[DFT (r2SCAN)] IrScSi (space group #62): incompressibility = 181 GPa
[hybrid DFT (HSE06)] Cs5F2S4Sb (space group #38): calculated band gap = 3.37 eV
[DFT (r2SCAN)] AlMgO4Sc (space group #160): n-type DOS effective mass = 9.9 mₑ, effective conduction band density of states (300 K) = 7.8e+20 cm⁻³, energy distance from the lowest conduction band to the next = 0.31 eV, hole effective mass = 2.7 mₑ, valence band DOS mass = 11 mₑ, effective DOS N_v (T = 300 K) = 9.2e+20 cm⁻³
[r2SCAN+rVV10] Rh(111) on Al2SiO5(101) (andalusite structure): film–substrate separation = 1.90 Å